Calculated properties

| Formula | Space group | Case | Functional | Remark | Formation energy with Fermi level in mid gap [eV] |
|---|---|---|---|---|---|
| 3R-tungsten diselenide | #160 | As-on-Se substitution, site 3a at 0 0 0.25, in the growth that favours it most | r2SCAN+rVV10 with HSE06 band edges | - | 0.20 |
| Na6MgS4 | P63mc | Mg on Na's site, site 6c at 0.15 0.85 0, in the growth that favours it most | r2SCAN with HSE06 band edges | - | -0.67 |
| cubic boron arsenide | - | Ge-on-B substitution, in the growth that favours it most | r2SCAN with HSE06 band edges | further charges may be stable | 2.13 |
| HfO₄Sn | #65 | Cl-on-O substitution, site 4i at 0 0.31 0, in the growth that favours it most | r2SCAN with HSE06 band edges | further charges may be stable | 1.77 |
| rocksalt aluminum nitride | - | P-on-N substitution, in the growth that favours it most | r2SCAN with HSE06 band edges | - | 5.63 |
| In₂MoO₆ | #136 | H interstitial, in the growth that favours it most | r2SCAN with HSE06 band edges | further charges may be stable; Its formation energy is below zero at every Fermi level, so either the crystal takes up this defect in bulk, or a competing phase that would limit it isn't listed | -1.32 |
| α-TiNBr | Pmmn | interstitial N, in equilibrium with the phases into which the crystal would decompose | r2SCAN+rVV10 with HSE06 band edges | further charges may be stable | 2.59 |
| Li₂O₄Rb₂Si | #2 | Li antisite on the Si site, in the growth that favours it most | r2SCAN with HSE06 band edges | further charges may be stable | 1.54 |